r²SCAN predicts that half-Heusler NiErSb in F-43m has a strongest infrared line of 180 cm-1, a strongest infrared line's intensity of 313 km/mol, a total infrared intensity of 343 km/mol and a highest polar longitudinal frequency of 194 cm-1.
r2SCAN+U and HSE06 gives Zn2Co3O8 (zinc cobalt oxide) in P6_3mc a strongest infrared line of 593 cm-1, a strongest infrared line's intensity of 2834 km/mol, a total infrared intensity of 9245 km/mol and a highest polar longitudinal frequency of 744 cm-1.
r²SCAN predicts that Hf2Pd2GaSb (hafnium palladium gallium antimonide) in I-42d has a strongest infrared line of 186 cm-1, a strongest infrared line's intensity of 242 km/mol, a total infrared intensity of 936 km/mol and a highest polar longitudinal frequency of 214 cm-1.
r²SCAN gives CuCo4GaS8 in F-43m a strongest infrared line of 335 cm-1, a strongest infrared line's intensity of 465 km/mol, a total infrared intensity of 751 km/mol and a highest polar longitudinal frequency of 400 cm-1.
r²SCAN predicts that CuCNH2S2 in P2_12_12_1 has a strongest infrared line of 3391 cm-1, a strongest infrared line's intensity of 1004 km/mol, a total infrared intensity of 4378 km/mol and a highest polar longitudinal frequency of 3532 cm-1.
r²SCAN predicts that Ga2BaSiS6 in P1 has a strongest infrared line of 526 cm-1, a strongest infrared line's intensity of 543 km/mol, a total infrared intensity of 3591 km/mol and a highest polar longitudinal frequency of 556 cm-1.
r2SCAN+rVV10 and r2SCAN predicts that ZnBa2SbN in P2_1/m has a strongest infrared line of 556 cm-1, a strongest infrared line's intensity of 1485 km/mol, a total infrared intensity of 3813 km/mol and a highest polar longitudinal frequency of 614 cm-1.